DFT results

## Ca3La3Pd4 (Amm2)
DFT (r2SCAN) results
elastic constant (C11): 75.4 GPa
elastic constant (C12): 44.6 GPa
elastic constant (C13): 44.5 GPa
elastic constant (C22): 79.7 GPa
elastic constant (C23): 33.6 GPa
elastic constant (C33): 68.7 GPa

## C10H6N4O5Zn (P-1)
r2SCAN+rVV10 results
elastic constant (C45): 15.7 GPa
elastic constant (C46): 1.8 GPa
elastic constant (C56): 4.0 GPa

## Co10Ga5Mn4Ti (R-3m)
DFT (r2SCAN) results
elastic constant (C11): 347 GPa
elastic constant (C12): 117 GPa
elastic constant (C13): 89.4 GPa
elastic constant (C33): 379 GPa
elastic constant (C44): 84.1 GPa
elastic constant (C14): -46.6 GPa

## As2CoO6 (P-31m)
r2SCAN+U results
elastic constant (C11): 389 GPa
elastic constant (C12): 168 GPa
elastic constant (C13): 75.1 GPa
elastic constant (C33): 213 GPa
elastic constant (C44): 60.3 GPa
elastic constant (C15): -2.8 GPa

## C5H11IN2OS (P-1)
r2SCAN+rVV10 results
elastic constant (C44): 6.2 GPa
elastic constant (C55): 7.8 GPa
elastic constant (C66): 7.4 GPa
elastic constant (C14): 0.6 GPa
elastic constant (C15): -4.6 GPa
elastic constant (C16): 4.0 GPa

## Ca2CrNb2O8 (P-1)
r2SCAN+U results
elastic constant (C45): 8.5 GPa
elastic constant (C46): -0.6 GPa
elastic constant (C56): 2.7 GPa

## CaGa3Zn4 (P4/mmm)
DFT (r2SCAN) results
elastic constant (C11): 122 GPa
elastic constant (C12): 25.1 GPa
elastic constant (C13): 51.4 GPa
elastic constant (C33): 114 GPa
elastic constant (C44): 27.6 GPa
elastic constant (C66): 20.4 GPa

## Ag3GaSr2 (Pmm2)
DFT (r2SCAN) results
elastic constant (C11): 39.2 GPa
elastic constant (C12): 30.4 GPa
elastic constant (C13): 30.3 GPa
elastic constant (C22): 78.1 GPa
elastic constant (C23): 50.3 GPa
elastic constant (C33): 76.2 GPa